Task: estimate the DFT-PBE result for Ga2Al2NAs3 in Cm.
Answer: As–neighbour distance averaged over the 4 closest atoms 2.474 Å